DFT results

With PET-OMat-S (machine-learned potential), we obtain for TeSe in P4/mmm a volume of the conventional unit cell (2 atoms) of 55.52 Å³ and a volume per atom of 27.76 Å³.
Calculations on tetragonal perovskite HfSrO<sub>3</sub> with r2SCAN meta-GGA yield a cell volume V of 273.5 Å³ and a number of atoms in the cell of 20.
Calculations on Cu<sub>4</sub>BaSb<sub>2</sub> in Cmmm, orthorhombic with DFT (PBEsol) yield a cell volume of 284.1 Å³ and a number of atoms in the cell of 14.
Calculations on Al<sub>4</sub>RuOs in Pmc2<sub>1</sub>, orthorhombic with PET-OMat-S (machine-learned potential) yield a volume of the conventional unit cell of 170.3 Å³ and a number of formula units Z of 2.
Calculations on Pd<sub>2</sub>Nb<sub>3</sub> in I4/mmm, tetragonal with PET-OMat-S (machine-learned potential) yield a conventional cell volume of 169.1 Å³ and a number of atoms in the cell of 10.
Calculations on VAl<sub>2</sub>AsO<sub>8</sub> in F-43m, cubic with DFT (PBEsol) yield a conventional cell volume (48 atoms) of 515.0 Å³ and a volume per atom of 10.73 Å³.
Calculations on WTiSi<sub>2</sub>O<sub>8</sub> in Imm2, orthorhombic with MACE-MPA-0 (machine-learned potential) yield a volume of the conventional unit cell (Z = 2) of 232.6 Å³ and a volume per atom of 9.693 Å³.
Calculations on PbSnGe<sub>3</sub>Si<sub>3</sub> in Pm, monoclinic with SCAN yield a volume of the conventional unit cell of 201.1 Å³, a number of formula units Z of 1 and a volume per atom of 25.14 Å³.
With r²SCAN+rVV10, we obtain for GeSiS<sub>3</sub> in P2<sub>1</sub>/c, monoclinic a cell volume (Z = 4) of 463.9 Å³.
With LAK, we obtain for Al<sub>5</sub>W in P6<sub>3</sub>22, hexagonal a cell volume V of 181.7 Å³ and a number of formula units Z of 2.
Calculations on Bi<sub>4</sub>Au<sub>2</sub>YNd in P4mm, tetragonal with DFT (PBEsol) yield a conventional cell volume (Z = 1) of 205.1 Å³.
With r²SCAN+rVV10, we obtain for InCu<sub>3</sub>O<sub>6</sub> in Cmmm, orthorhombic a volume of the unit cell (Z = 2) of 205.6 Å³.
Calculations on MnCrNb<sub>2</sub> in Fm-3m, cubic with HSE06 hybrid DFT yield a volume of the unit cell of 228.3 Å³ and a number of formula units Z of 4.
With r2SCAN meta-GGA, we obtain for PbAgSeF in P4/nmm, tetragonal a unit cell volume (Z = 2) of 162.3 Å³ and a volume per atom of 20.28 Å³.
With DFT (PBE), we obtain for B2 GaRu in Pm-3m, cubic a unit cell volume of 27.81 Å³ and a number of atoms in the cell of 2.
Calculations on PbCsF<sub>3</sub> in R3m, rhombohedral with r²SCAN+rVV10 yield a conventional cell volume (hexagonal axes, 15 atoms) of 327.4 Å³ and a volume per atom of 21.83 Å³.
Calculations on Ba4As2Se in I-42d with r²SCAN+rVV10 yield a cell volume of 971.3 Å³ and a number of atoms in the cell of 28.
Calculations on Cs2AgPbBr3Cl3 in Fmm2 with SevenNet-0 (machine-learned potential) yield a unit cell volume (40 atoms) of 1412 Å³.
Calculations on SnAlMn<sub>4</sub>Ge in P1, triclinic with r2SCAN meta-GGA yield a cell volume V of 1028 Å³ and a number of formula units Z of 9.
With GFN1-xTB (tight binding), we obtain for rock-salt GaP in Fm-3m a volume of the conventional unit cell of 148.7 Å³ and a number of atoms in the cell of 8.
Calculations on Al<sub>5</sub>FeMn<sub>4</sub> in C2/m, monoclinic with r2SCAN meta-GGA yield a unit cell volume of 273.8 Å³, a number of formula units Z of 2 and a volume per atom of 13.69 Å³.
Calculations on CrTaTi in Cmcm, orthorhombic with r2SCAN meta-GGA yield a conventional cell volume (24 atoms) of 378.5 Å³.
With DFT (PBEsol), we obtain for Al<sub>2</sub>Ga<sub>2</sub>InSb<sub>5</sub> in R3m, rhombohedral a cell volume V (hexagonal axes) of 901.6 Å³ and a number of formula units Z of 3.
Calculations on half-Heusler TiPtSn in F-43m with HSE06 hybrid DFT yield a unit-cell volume of 234.4 Å³ and a number of formula units Z of 4.
With Stillinger-Weber (force field), we obtain for Zn<sub>5</sub>CdS<sub>6</sub> in P3m1, trigonal a cell volume V (12 atoms) of 246.8 Å³.
Calculations on LiGd3Ag4 in Im-3m with LAK yield a conventional cell volume (16 atoms) of 401.9 Å³.
Calculations on TiPtS4 in P2/m with rev-vdW-DF2 yield a unit cell volume of 113.5 Å³ and a number of formula units Z of 1.
Calculations on Mg2Sc3SbS8 in R-3m with HSE06 hybrid DFT yield a volume of the conventional unit cell (hexagonal axes) of 935.3 Å³ and a number of atoms in the cell of 42.
With HSE06 hybrid DFT, we obtain for Ag<sub>3</sub>CuPt<sub>6</sub>Ti<sub>2</sub> in Cm, monoclinic a volume of the unit cell (Z = 2) of 367.7 Å³.
With r2SCAN meta-GGA, we obtain for Ga<sub>2</sub>Zn<sub>2</sub>La in I4/mmm, tetragonal a volume of the unit cell of 194.7 Å³, a number of formula units Z of 2 and a volume per atom of 19.47 Å³.
With PET-OMat-S (machine-learned potential), we obtain for Sn<sub>5</sub>S<sub>2</sub>Se<sub>2</sub>Te in R-3m, rhombohedral a conventional cell volume (hexagonal axes) of 825.5 Å³ and a number of formula units Z of 3.
With r2SCAN meta-GGA, we obtain for Ni<sub>3</sub>Cr<sub>4</sub>Zr<sub>2</sub>C<sub>3</sub> in C2/c, monoclinic a conventional cell volume (48 atoms) of 560.6 Å³.